Computed values

When Sn2CGe (Pmn21) is calculated with DFT-PBEsol, the unit cell volume (8 atoms) is 171.0 Å³ and the volume per atom is 21.37 Å³.
We ran DFT (r2SCAN) on the magnesium hafnium nitride Mg6Hf13N19 (R-3, #148) and found that its cell volume (hexagonal axes, 114 atoms) is 1287 Å³.
When As2 Ga3 In3 N3 P1 (P1, #1) is calculated with DFT (r2SCAN), the unit cell volume is 223.4 Å³, the number of atoms in the cell is 12 and the volume per atom is 18.62 Å³.
When the Ta-Ni compound Ta7Ni (I4/mmm, #139) is calculated with DFT (LDA), the unit cell volume is 261.6 Å³ and the number of formula units Z is 2.
We ran MACE-MPA-0 (machine-learned potential) on the manganese niobium platinum carbide Mn4NbPtC2 (Immm, #71) and found that its unit-cell volume (16 atoms) is 177.2 Å³ and its volume per atom is 11.07 Å³.
We ran DFT (r2SCAN) on Rb4ZrTiSb4 (I222) and found that its unit-cell volume (20 atoms) is 850.2 Å³.
We ran DFT (r2SCAN) on Ge2 Mo3 Si4 (I4/mmm, #139) and found that its unit cell volume (Z = 2) is 250.7 Å³ and its volume per atom is 13.93 Å³.
We ran hybrid DFT (HSE06) on the copper silicide Cu6Si (R-3m, #166) and found that its conventional cell volume (hexagonal axes, Z = 3) is 252.4 Å³.
We ran r2SCAN+rVV10 on Cd2 Cs1 K1 Po2 S1 (Cm, #8) and found that its volume of the conventional unit cell is 505.8 Å³, its number of formula units Z is 2 and its volume per atom is 36.13 Å³.
We ran DFT-PBEsol on the Co-Ni-Al-In compound Co2Ni2Al3In (I4mm, #107) and found that its unit-cell volume is 197.7 Å³ and its number of formula units Z is 2.
When platinum monogermanide (F-43m, #216) is calculated with DFT (r2SCAN), the cell volume V is 172.0 Å³ and the number of atoms in the cell is 8.
When the calcium iridium oxide Ca2Ir3O8 (R-3m, #166) is calculated with DFT (r2SCAN), the cell volume V (hexagonal axes, Z = 3) is 508.2 Å³.
When S2 Se1 Te3 Zn6 (P31m, #157) is calculated with PET-OMat-S (machine-learned potential), the unit cell volume (12 atoms) is 304.6 Å³ and the volume per atom is 25.39 Å³.
We ran r2SCAN+SOC on CdZn6Se7 (R3m) and found that its cell volume (hexagonal axes) is 988.7 Å³, its number of formula units Z is 3 and its volume per atom is 23.54 Å³.
When Br5 Cs2 I1 Th1 (I4mm, #107) is calculated with DFT (r2SCAN), the cell volume V is 759.3 Å³ and the number of atoms in the cell is 18.
When Ta2GeTe (Imm2) is calculated with DFT-PBEsol, the unit cell volume (8 atoms) is 151.8 Å³ and the volume per atom is 18.98 Å³.
When Cl1 I1 Se1 (P1, #1) is calculated with r2SCAN+rVV10, the conventional cell volume is 215.0 Å³ and the number of atoms in the cell is 6.
When the calcium platinum boride Ca2Pt9B5 (Cm, #8) is calculated with DFT (r2SCAN), the volume of the conventional unit cell (32 atoms) is 488.6 Å³.
We ran PET-MAD-S 1.6 (machine-learned potential) on YNbGa (P4/nmm) and found that its unit cell volume is 132.9 Å³ and its number of formula units Z is 2.
We ran DFT (r2SCAN) on the V-Pt-Ga compound V2PtGa (P4/mmm, #123) and found that its unit cell volume (Z = 1) is 55.61 Å³.
We ran r2SCAN+rVV10 on Cs2 Ga1 S1 Se4 Ta1 (P2_1, #4) and found that its cell volume V is 1123 Å³ and its number of atoms in the cell is 36.
When I2 In1 P2 V1 (Pm, #6) is calculated with PBE+D3(BJ), the cell volume V is 149.1 Å³ and the number of formula units Z is 1.
When the potassium copper telluride KCu2Te2 (I4/mmm, #139) is calculated with DFT (r2SCAN), the conventional cell volume is 258.1 Å³ and the number of atoms in the cell is 10.
We ran DFT-PBE on the tantalum osmium palladium selenide Ta6Os2PdSe (P4/nmm, #129) and found that its volume of the unit cell (20 atoms) is 353.4 Å³ and its volume per atom is 17.67 Å³.
When the Nb-Ir-Rh compound Nb5IrRh4 (P4/mmm, #123) is calculated with PET-OMAD-S (machine-learned potential), the unit cell volume is 153.6 Å³ and the number of atoms in the cell is 10.
We ran DFT (r2SCAN) on the Zn-Al compound ZnAl (R-3m, #166) and found that its cell volume V (hexagonal axes, Z = 6) is 182.9 Å³ and its volume per atom is 15.24 Å³.
When F5 I1 Si1 (P1, #1) is calculated with r2SCAN+D4, the volume of the unit cell is 271.0 Å³ and the number of atoms in the cell is 14.
When B2 Ba1 O7 Sc2 (R32, #155) is calculated with DFT (LDA), the cell volume V (hexagonal axes) is 610.9 Å³, the number of formula units Z is 3 and the volume per atom is 16.97 Å³.
We ran r2SCAN+U+rVV10 on Cs2NaLuAl2V8Si14O46 (P1) and found that its unit cell volume is 1292 Å³ and its number of atoms in the cell is 74.
We ran PET-OMAD-S (machine-learned potential) on the cesium indium hydride CsInH4 (F-43m, #216) and found that its unit-cell volume is 515.6 Å³, its number of atoms in the cell is 24 and its volume per atom is 21.48 Å³.
When Sm3InS6 (Pnnm) is calculated with DFT (r2SCAN), the unit cell volume is 894.4 Å³ and the number of atoms in the cell is 40.
When Ag1 Cd1 Na1 S1 Se1 (P3m1, #156) is calculated with DFT-PBEsol, the cell volume V is 222.8 Å³ and the number of formula units Z is 2.